LiCrBr4 (P2/c, #13) / r²SCAN+rVV10 (remark: the magnetic order is undecided) / total magnetic moment: 3.0 μB/formula unit
Li2CuAl2 (R-3m, #166) / DFT (r2SCAN) / total magnetic moment: 0.00 μB/formula unit
SnNi5 (P-62m) / DFT-PBEsol (remark: doubtful) / total magnetic moment: 0.34 μB/formula unit
Ti2Te3 (R3m, #160) / r²SCAN+D4 (remark: the magnetic order is undecided) / total magnetic moment: 2.0 μB/formula unit
ZrPtSi (F-43m, #216) / DFT (r2SCAN) / total magnetic moment: 0.00 μB/formula unit
Ta3OsC (P4/nmm, #129) / DFT (r2SCAN) / total magnetic moment: 0.00 μB/formula unit
cubic Laves phase lanthanum dialuminide / DFT-PBEsol / total magnetic moment: 0.00 μB/formula unit
Na3Mn2BiO6 (C2/m) / r²SCAN-L / total magnetic moment: 0.00 μB/formula unit
Na2InNpCl6 (R3, #146) / r²SCAN+rVV10 / total magnetic moment: 4.0 μB/formula unit
LiGdHg7Zn7Se8S8 (Cm, #8) / r²SCAN+rVV10 (remark: the magnetic order is undecided) / total magnetic moment: 7.00 μB/formula unit
VMnFeGa (F-43m, #216) / DFT (r2SCAN) (remark: doubtful) / total magnetic moment: 4.36 μB/formula unit
DyCu31O48 (R3, #146) / hybrid DFT (HSE06) (remark: 4f moments left out; the magnetic order is undecided) / total magnetic moment: 2.00 μB/formula unit
SrLa31 (Pm-3m) / DFT (r2SCAN) / total magnetic moment: 0.00 μB/formula unit
Li3Pu2Rh4 (I4/mmm, #139) / DFT (r2SCAN) (remark: the magnetic order is undecided) / total magnetic moment: 0.00 μB/formula unit
La2CoCrO6 (R-3, #148) / r²SCAN+U / total magnetic moment: 3.0 μB/formula unit
KNi2AlO6 (C2/m, #12) / r²SCAN+rVV10 / total magnetic moment: 0.00 μB/formula unit
UNiSb (P6_3/mmc, #194) / PBEsol+SOC (remark: another spin order may be lower) / total magnetic moment: 1.69 μB/formula unit
Pu2ClF4 (R-3m) / r²SCAN+U / total magnetic moment: 11.00 μB/formula unit
Sc3VO4Cl4 (Fmm2, #42) / LDA+U (remark: another spin order may be lower) / total magnetic moment: 2.00 μB/formula unit
FeCo2Pd (P4/mmm, #123) / DFT-PBE / total magnetic moment: 6.44 μB/formula unit
YMnBr (P-3m1, #164) / r²SCAN+rVV10 / total magnetic moment: 0.00 μB/formula unit
Co6Ni5Te2 (P4mm, #99) / DFT (r2SCAN) (remark: the magnetic order is undecided) / total magnetic moment: 13.55 μB/formula unit
Rh3PdHg4Tl2 (I4/mcm) / DFT (r2SCAN) / total magnetic moment: 0.00 μB/formula unit
OsW7S16 (Cm, #8) / HSE06+D3 / total magnetic moment: 2.00 μB/formula unit